{"compound": "Hg2SnSe4", "space_group": "I-42m", "method": "r2SCAN+rVV10", "E above hull [meV atom⁻¹]": 27, "E_coh [eV atom⁻¹]": 2.56, "ρ_calc [g/cm³]": 6.85, "energy of formation including the spin-orbit interaction [eV atom⁻¹]": -0.315, "expt.": "Hg2SnSe4 (thiogallate (defect chalcopyrite), I-4): density 7.03 g/cm³"}
{"compound": "K2CdP2O7", "space_group": "C2/c", "method": "r²SCAN", "E above hull [meV atom⁻¹]": 0.0, "E_coh [eV atom⁻¹]": 4.79, "ρ_calc [g/cm³]": 3.64}